DFT results

r2SCAN+rVV10 run on Cu2HgSnTe3S in Cm finished: elastic stiffness C44 = 29.3 GPa, elastic stiffness C55 = 27.2 GPa, elastic stiffness C66 = 13.1 GPa, elastic stiffness C15 = -1.8 GPa, elastic stiffness C25 = 0.6 GPa, elastic stiffness C35 = -1.1 GPa
r2SCAN+U run on V2Ni2SrO8 in R-3 finished: density of states effective mass for electrons = 14 m_0, effective density of states at the conduction band edge at 300 K = 1.3e+21 cm^-3, E(next same-spin CB) − E(lowest CB) = 0.24 eV, effective hole mass = 3.5 m_0, valence band DOS mass = 9.1 m_0, Nv at 300 K = 6.9e+20 cm^-3
DFT (r2SCAN) run on Al4Rh3 in R-3m finished: spectral width of the hyperbolic regime = 0.00 eV, ⟨ε2^inter⟩ (800–2500 nm) = 25
DFT (r2SCAN) run on Ir3Zr2Y in P4/mmm finished: electric field gradient Vzz at Y = -6.77 ×10²¹ V/m², asymmetry parameter of the electric field gradient at Y = 0.00, electric field gradient Vzz at Zr = 0.70 ×10²¹ V/m², asymmetry parameter of the electric field gradient at Zr = 0.00, modulus of the zirconium nuclear quadrupole coupling e²Qq/h = 2.96 MHz, highest zero-field quadrupole resonance frequency of the Zr nuclei = 0.889 MHz
r2SCAN+rVV10 run on CuP4Se4I in Cmce, calculated at 300 K finished: lattice thermal conductivity along the a axis within a single 100 nm grain = 1.1 W/m-K, intragranular κ_lat along the b axis (grain size 100 nm) = 0.33 W/m-K, lattice thermal conductivity along the c axis within a single 100 nm grain = 0.67 W/m-K
DFT (r2SCAN) run on AlScN2 in R-3m, [1-100], [11-20] shear strain component = +6.75% finished: strain-induced change in total energy = 24.92 meV/atom, shear stress σs = 12.03 GPa
DFT (r2SCAN) run on Al4SrO7 in C2/c finished: constant-volume specific heat capacity at 298 K = 0.651 kJ/(kg K)
DFT (r2SCAN) run on Rb2Hg(SeO3)2 in R-3m finished: E_f = -1.21 eV atom⁻¹
hybrid DFT (HSE06) run on double perovskite WZnSr2O6 in P21/c, aluminum-on-zinc substitution (Al_Zn) (remark: further charges may be stable; The perfect crystal gains by a distortion that a defect or a carrier set off in another calculation, so it is probably unstable at 0 K, and these numbers are for the undistorted form) finished: (1+/0) level relative to the valence band maximum = 3.93 eV, (1+/0) level's depth below the conduction band minimum = 0.65 eV
DFT (r2SCAN) run on AlCaAs in Pnma finished: average QTAIM atomic volume of Ca = 14.6 Å^3, average QTAIM atomic volume of Al = 17.9 Å^3, average QTAIM atomic volume of As = 38.7 Å^3
r2SCAN+SOC run on TiZrCa2Ge2O10 in P-1, electron carriers finished: Seebeck coefficient α for a doping density of 1e+18/cm³ at 600 K = -755 μV/K, Seebeck coefficient α for a doping density of 1e+19/cm³ at 600 K = -557 μV/K, Seebeck coefficient α for a doping density of 1e+20/cm³ at 600 K = -358 μV/K, Seebeck coefficient α for a doping density of 1e+21/cm³ at 600 K = -155 μV/K
DFT (r2SCAN) run on Nd2MoO6 in I41/acd finished: maximum phonon frequency = 917 cm⁻¹, average phonon frequency = 346 cm⁻¹, ΘD from the first moment of the phonon DOS = 664 K, largest phonon band gap = 180 cm⁻¹, vibrational zero-point energy = 64.4 meV/atom, constant-volume specific heat capacity at 298 K = 0.362 kJ/(kg K)
DFT (r2SCAN) run on Y11Lu5O24 in P1 finished: effective electron mass at 19° to the [110] direction = 0.54 m_0, electron effective mass perpendicular to that direction = 0.53 m_0
vdW-DF3-opt1 run on AgPt2Sc in I4/mmm finished: N(E) within ~0.2 eV of EF = 0.350 states/eV per atom, average vF = 6.138 10⁵ m/s
DFT (r2SCAN) run on Lu4Rh7Ge6 in Im-3m finished: R at λ = 450 nm = 46 %, R at λ = 550 nm = 57 %, R at λ = 633 nm = 56 %, R at λ = 650 nm = 56 %
r2SCAN+rVV10 run on P63/mmc V2AlC (0001)/P4mm PbTiO3 (100) junction finished: smallest cross-interface atomic separation = 2.02 angstrom, interface dipole Δ = 1.43 eV